DFT-HSE06 predicts that a (110) film of Fe2CuAl3 (about 8 Å thick) has a net magnetic moment μ of 0.81 Bohr magnetons per atom. DFT-r2SCAN predicts that RuTaO5 (space group #14) has a net magnetic moment μ of 0.00 Bohr magnetons per atom. DFT-r2SCAN predicts that CsCu3Te3 (space group Cmcm) has a net magnetic moment μ of 0.00 Bohr magnetons per atom. DFT-r2SCAN predicts that ordered Ba0.25Sr1.75SiO4 (space group #1) has a net magnetic moment μ of 0.00 Bohr magnetons per atom. DFT-r2SCAN gives Ba2ZnAl2 (space group #71) a net magnetic moment μ of 0.15 Bohr magnetons per atom. DFT-r2SCAN gives Fe7Co (space group #166) a net magnetic moment μ of 2.54 Bohr magnetons per atom. r2SCAN+U+rVV10 gives MgMn5FeO12 (space group P1) a net magnetic moment μ of 0.58 Bohr magnetons per atom. DFT-r2SCAN predicts that MnCoNi3Be2Si (space group P-4m2) has a net magnetic moment μ of 0.00 Bohr magnetons per atom. DFT (LDA) gives Co4Ni (space group #71) (-1.2% biaxial strain in the (100) plane) a net magnetic moment μ of 1.38 Bohr magnetons per atom. r2SCAN+rVV10 gives Sc2Te2Se (space group #2) a net magnetic moment μ of 0.00 Bohr magnetons per atom. DFT-r2SCAN predicts that CoAlGe (space group #129) (-1% biaxial strain in the (110) plane) has a net magnetic moment μ of 0.19 Bohr magnetons per atom. DFT-HSE06 predicts that Pt3Ni2Au (space group #123) (at 5 GPa) has a net magnetic moment μ of 0.52 Bohr magnetons per atom. r2SCAN+U predicts that Y2CoGeO6 (space group #14) has a net magnetic moment μ of 0.00 Bohr magnetons per atom. DFT-PBEsol gives TiVN2 (space group #227) a net magnetic moment μ of 0.00 Bohr magnetons per atom. DFT-r2SCAN predicts that BiTiRuO6 (space group #149) has a net magnetic moment μ of 0.00 Bohr magnetons per atom. DFT-r2SCAN gives MgCd2PuO6 (space group #146) a net magnetic moment μ of 0.20 Bohr magnetons per atom. DFT-r2SCAN predicts that BaY2Si2O7F2 (space group #2) has a net magnetic moment μ of 0.00 Bohr magnetons per atom. DFT-r2SCAN gives La2Co12P7 (space group P-6) a net magnetic moment μ of 0.45 Bohr magnetons per atom. DFT-r2SCAN gives rock-salt VN (space group Fm-3m) a net magnetic moment μ of 0.00 Bohr magnetons per atom. DFT-r2SCAN gives Ca3Bi4 (space group #63) a net magnetic moment μ of 0.00 Bohr magnetons per atom. r2SCAN+U+rVV10 gives Li2MnGeBr6 (space group #146) a net magnetic moment μ of 0.00 Bohr magnetons per atom. HSEsol gives ruthenium monosilicide (space group #216) a net magnetic moment μ of 0.00 Bohr magnetons per atom. DFT-r2SCAN predicts that NiPd2Zn (space group #139) has a net magnetic moment μ of 0.00 Bohr magnetons per atom. DFT-r2SCAN predicts that MnNi2Zn(110) (space group #225) (8.0 Å film) has a net magnetic moment μ of 1.21 Bohr magnetons per atom.